Calculated properties

Pd4PtCu3 (Immm, No. 71) was studied in DFT (r2SCAN), where its unscreened plasma energy of free electrons equals 4.30 eV, its least unscreened plasma energy over polarisations equals 3.29 eV, its plasmonic quality −ε1/ε2 at 633 nm equals 0.71, its sunlight absorbed by an opaque piece equals 29 %, its daylight through a 10 nm film equals 25 % and its width of hyperbolic range equals 0.00 eV.
Within r2SCAN+rVV10, AgBiTeSe (P63mc, No. 186) is found to have a nearest neighbours (Ag–Se) of 2.58 Å, a nearest neighbours (Ag–Te) of 2.81 Å and a nearest neighbours (Bi–Se) of 2.90 Å.